Simulation summary

rhombohedral Ti₂CN in R-3m by PBE => unit cell volume (hexagonal axes) 118.4 Å³, number of atoms in the cell 12, volume per atom 9.865 Å³
trigonal Fr₆Te₂SeS in P3 by r²SCAN+SOC => unit cell volume 502.1 Å³, number of formula units Z 1
monoclinic Zn₂S₃ in P2₁ by r²SCAN+rVV10 => unit cell volume (Z = 16) 1710 Å³
hexagonal CsY₂TlSe₄ in P-6m2 by PET-MAD-S 1.6 (machine-learned potential) => cell volume (8 atoms) 247.1 Å³